Pt2PdMn3 in #156, no spin by DFT-HSE06 → density of states within about 0.4 eV of the Fermi level 0.707 states/eV per atom, energy relative to the ferromagnetic start 2984 meV per Mn atom
MoPdPt in #67, 2 + 2 superlattice by AM05 → density of states within about 0.4 eV of the Fermi level 0.755 states/eV per atom
Cs2Fe4SbP3 in Amm2 by TM → density of states within about 0.4 eV of the Fermi level 0.982 states/eV per atom
Mg2LaSi2 in #123, neutral V(Si), 40-atom cell by DFT-PBEsol → density of states within about 0.4 eV of the Fermi level 0.342 states/eV per atom
NbWMo2Se8 in Imm2, neutral Mo-on-Se antisite (site 4 of 4), 24-atom cell by rVV10 → density of states within about 0.4 eV of the Fermi level 0.201 states/eV per atom
FeIrRhPd in P4mm, neutral Fe vacancy, 32-atom cell by mBEEF → density of states within about 0.4 eV of the Fermi level 0.989 states/eV per atom, spin polarisation near the Fermi level 1.20 %, net spin moment of the cell 3.635 μB, largest spin moment on one atom 3.241 μB
C15 TiCo2, Rh(Ti), 1 in 8 by DFT-r2SCAN (remark: doubtful: the average over energy may be far from the value at the Fermi level itself, and can even change the other way) → density of states within about 0.4 eV of the Fermi level 1.325 states/eV per atom
In2SbTe in #123, neutral V(Te), 32-atom cell by DFT-r2SCAN → density of states within about 0.4 eV of the Fermi level 0.376 states/eV per atom
HfZrCS in #164, Te(S), 1 in 8 by DFT-r2SCAN → density of states within about 0.4 eV of the Fermi level 0.213 states/eV per atom
Pd5Si2 in #15 by DFT-r2SCAN → density of states within about 0.4 eV of the Fermi level 0.308 states/eV per atom
MgNiO2 in #123 by WC → density of states within about 0.4 eV of the Fermi level 0.437 states/eV per atom, spin polarisation near the Fermi level -26.99 %, largest spin moment on one atom 1.121 μB
Ba4GeP in P4/mmm by DFT-r2SCAN → density of states within about 0.4 eV of the Fermi level 0.523 states/eV per atom